[PBEsol+DMFT at 600 K with a fixed double counting] intermetallic Mg2MnGa3 (Cmcm): magnetic ions' share of the states at the poorer edge of the gap by DMFT, taken as 0 if there is no gap or a wide band sets it = 0.00 %, mean lasting moment of the Mn atoms by DMFT = 2.02 μB
[r2SCAN+DMFT at 600 K] calcium scandium ruthenium oxide (Ca2ScRuO6) (P21/c): magnetic ions' share of the states at the poorer edge of the gap by DMFT, taken as 0 if there is no gap or a wide band sets it = 54 %
[r2SCAN+DMFT at 600 K with a fixed double counting] sodium copper cobalt selenide (Na2CuCoSe2) (Pmma), double counting: fixed, bands: r2scan, kelvin: 600: magnetic ions' share of the states at the poorer edge of the gap by DMFT, taken as 0 if there is no gap or a wide band sets it = 46 %
[PBEsol+DMFT at 600 K with a fixed double counting] Ti3Cr2MnGe3 (Amm2), double counting: fixed, kelvin: 600: magnetic ions' share of the states at the poorer edge of the gap by DMFT, taken as 0 if there is no gap or a wide band sets it = 0.00 %
[r2SCAN+DMFT at 600 K with a fixed double counting] intermetallic MoCrRh5Pt (Amm2), double counting: fixed, bands: r2scan, kelvin: 600: magnetic ions' share of the states at the poorer edge of the gap by DMFT, taken as 0 if there is no gap or a wide band sets it = 0.00 %
[PBEsol+DMFT at 600 K with a fixed double counting] manganese beryllium aluminum boride (Mn4BeAlB4) (Pmma), double counting: fixed, bands: pbesol, kelvin: 600: magnetic ions' share of the states at the poorer edge of the gap by DMFT, taken as 0 if there is no gap or a wide band sets it = 0.00 %
[PBEsol+DMFT at 600 K with a fixed double counting] intermetallic SrPd2Bi (Pmmn): magnetic ions' share of the states at the poorer edge of the gap by DMFT, taken as 0 if there is no gap or a wide band sets it = 0.00 %
[r2SCAN+DMFT at 600 K with a fixed double counting] tantalum vanadium carbide (Ta2VC2) (R-3m): magnetic ions' share of the states at the poorer edge of the gap by DMFT, taken as 0 if there is no gap or a wide band sets it = 0.00 %
[PBEsol+DMFT at 600 K] ZnNi4O6 (Cmcm): magnetic ions' share of the states at the poorer edge of the gap by DMFT, taken as 0 if there is no gap or a wide band sets it = 0.00 %